Calculated properties

AgCu [R-3m]
functional: EAM (force field)
lowest zone-center optical phonon frequency (negative if imaginary): 90.24 1/cm

orthorhombic Sm₃InS₆ [Pnnm]
functional: DFT (r2SCAN)
rigidity modulus: 40.5 GPa
Young modulus: 105 GPa
ν: 0.29
mass density: 5.63 g/cc
bulk modulus under hydrostatic loading: 83.4 GPa
elastic anisotropy index Aᵁ: 0.08

orthorhombic ZrNi₅P₂ [Immm]
functional: DFT (r2SCAN)
width of the hyperbolic region: 0.00 eV
mean imaginary part of the interband dielectric function from 800 to 2500 nm: 35

rhombohedral CsI₂Cl [R-3m]
functional: PET-OMat-S (machine-learned potential)
CsCl₃–CsI₃ mixing energy (R-3m endmembers as reference): 98.71 meV atom⁻¹

orthorhombic Lu₂HfO₅ [Cmcm]
functional: PBE0, of the electrons alone, at long wavelengths
birefringence Δn: 0.049
RI: 1.846

hexagonal Cs₃B₆H₁₂S₄Br [P6₃mc]
functional: DFT (r2SCAN)
remark: without LO-TO splitting
maximum zone-center phonon frequency (no LO-TO splitting): 2530 1/cm

tetragonal AgLiHgSiSe₄ [I-4]
functional: DFT-PBEsol
mean atomic volume: 24.3 Å³ per atom

tetragonal Ag₂MgGeS₄ [I-4]
functional: hybrid DFT (HSE06)
calculated bandgap: 2.43 eV